First-principles data

G₀W₀@r²SCAN gives Ba<sub>2</sub>HoB<sub>2</sub>O<sub>6</sub>Cl (P2<sub>1</sub>/m, #11) (remark: 4f levels left out) a calculated E<sub>g</sub> (G0W0) of 6.85 eV.